DFT results

rev-vdW-DF2 predicts that silicon telluride [P6₁22] has a net moment of 0.00 μB per atom. TASK gives RbLiIrCl₆ [P312] a net moment of 0.11 μB per atom. r²SCAN gives ZrMo₂O₆ [P2₁/c] a net moment of 0.00 μB per atom. r²SCAN gives Fe2AgAl3 [P4/mmm] a net moment of 0.00 μB per atom. r²SCAN gives Co₅Pt [Cm] a net moment of 1.60 μB per atom. r²SCAN+U gives Sr3AcMn2O8 [Amm2] a net moment of 0.50 μB per atom. r²SCAN predicts that BaSr₂Ca₅ [Pbam] has a net moment of 0.01 μB per atom. r²SCAN gives SrCuF₆ [R3̄m] a net moment of 0.12 μB per atom. r²SCAN+rVV10 gives NaGaSi2O6 [C2/c] a net moment of 0.00 μB per atom. r²SCAN gives Cr₂Ge₂STe₃ [R3m] a net moment of 1.00 μB per atom. r²SCAN gives CoAlS3 [Pnma] a net moment of 0.00 μB per atom. LDA gives FeTaNbO6 [Cm] (spins 120° spiral) a net moment of 0.00 μB per atom. r²SCAN+rVV10 predicts that AgCd2AlS4 [I-42m] has a net moment of 0.00 μB per atom. r²SCAN predicts that Os₃As₂S₄ [P2₁/c] has a net moment of 0.00 μB per atom. optB86b-vdW gives K2MnH5 [P4/mmm] (remark: not the ground state) a net moment of 0.00 μB per atom. r²SCAN predicts that LaCoGa [P2₁/c] has a net moment of 0.00 μB per atom. r²SCAN predicts that Cs₄K₂CuSi₂O₈ [P4₂/mnm] has a net moment of 0.06 μB per atom. r²SCAN+rVV10 gives AgMg₂InS₄ [Cmmm] a net moment of 0.00 μB per atom. r²SCAN+U predicts that MnMoF₅ [C2/c] (remark: the magnetic order is undecided) has a net moment of 0.29 μB per atom. r²SCAN predicts that Cs₂Cu₃SnF₁₂ [P2₁/c] has a net moment of 0.00 μB per atom. r²SCAN+rVV10 gives C13H11CuNO4 [Cc] a net moment of 0.03 μB per atom. r²SCAN+rVV10 gives Mg₄RuIn₈Sn₃As₁₆ [I4̄m2] a net moment of 0.00 μB per atom. HSE06 gives Ag₂TiTeO₆ [R3] a net moment of 0.00 μB per atom. r²SCAN gives CeGd₃S₄ [C2/m] a net moment of 0.74 μB per atom. r²SCAN gives KW₅ReAsTe₇ [P1] a net moment of 0.00 μB per atom. r²SCAN gives La₆NiAu₂ [P2₁/c] a net moment of 0.03 μB per atom. r²SCAN+U predicts that Co₅Mn₃O₁₆ [Cm] has a net moment of 0.00 μB per atom. r²SCAN predicts that GdY2PtAu2In3 [Amm2] has a net moment of 0.00 μB per atom. r²SCAN predicts that SrEu₂PdO₅ [P4/mbm] has a net moment of 1.33 μB per atom. r²SCAN gives Sc₂NiSi₃ [Pmmn] a net moment of 0.00 μB per atom. HSE06 gives MgZrN₂ [I4₁/amd] a net moment of 0.00 μB per atom. r²SCAN gives Hf₂CoAl₃ [P6₃/mmc] a net moment of 0.29 μB per atom.